Calculated properties

At the r2SCAN+rVV10 level, the (110) facet of FO6SbTa2 (Imma) (remark: the crystal distorts in a learned potential) shows a surface semilocal electron affinity of 4.76 eV and a surface semilocal ionisation energy of 7.31 eV.
At the r2SCAN+rVV10 level, the (110) surface of ZnGa2GeN4 (I-42m) shows a surface semilocal electron affinity of 4.09 eV and a surface semilocal ionisation energy of 6.18 eV.